r2SCAN run on amorphous Ni₅₂Si₂₉Nb₁₉ (remark: a learned potential made the glass) finished: Kubo-Greenwood resistivity at 300 K = 190 uOhm cm